DFT results

Q: What does PBEsol, harmonic give for FNO<sub>4</sub>Si<sub>3</sub> in Cm, #8?
A: The lowest optical phonon at Γ (negative if imaginary) by PBEsol is 98 cm⁻¹, the highest phonon at Γ without the LO shift by PBEsol is 1106 cm⁻¹, the lowest phonon among the waves that double the cell (negative if imaginary) by PBEsol is 48 cm⁻¹, the most imaginary phonon (negative, or 0 if there is none) by PBEsol is 0 cm⁻¹, the top of the phonon spectrum by PBEsol is 1178 cm⁻¹ and the mean phonon frequency by PBEsol is 537 cm⁻¹.

Q: What does PBEsol, harmonic give for CSiTi<sub>2</sub> MAX phase (element: Si)?
A: The lowest optical phonon at Γ (negative if imaginary) by PBEsol is 122 cm⁻¹, the highest phonon at Γ without the LO shift by PBEsol is 650 cm⁻¹, the lowest phonon among the waves that double the cell (negative if imaginary) by PBEsol is 75 cm⁻¹, the most imaginary phonon (negative, or 0 if there is none) by PBEsol is 0 cm⁻¹, the top of the phonon spectrum by PBEsol is 692 cm⁻¹ and the mean phonon frequency by PBEsol is 363 cm⁻¹.

Task: estimate the PBEsol, harmonic result for GePdS in P2<sub>1</sub>3, #198.
Answer: lowest optical phonon at Γ (negative if imaginary) by PBEsol 110 cm⁻¹, highest phonon at Γ without the LO shift by PBEsol 329 cm⁻¹, lowest phonon among the waves that double the cell (negative if imaginary) by PBEsol 73 cm⁻¹, most imaginary phonon (negative, or 0 if there is none) by PBEsol 0 cm⁻¹, top of the phonon spectrum by PBEsol 340 cm⁻¹ and mean phonon frequency by PBEsol 213 cm⁻¹

Q: What does PBEsol, harmonic give for D022 Ga<sub>3</sub>Hf (element: Ga)?
A: The lowest optical phonon at Γ (negative if imaginary) by PBEsol is 60 cm⁻¹, the highest phonon at Γ without the LO shift by PBEsol is 224 cm⁻¹, the lowest phonon among the waves that double the cell (negative if imaginary) by PBEsol is 67 cm⁻¹, the most imaginary phonon (negative, or 0 if there is none) by PBEsol is 0 cm⁻¹, the top of the phonon spectrum by PBEsol is 237 cm⁻¹ and the mean phonon frequency by PBEsol is 142 cm⁻¹.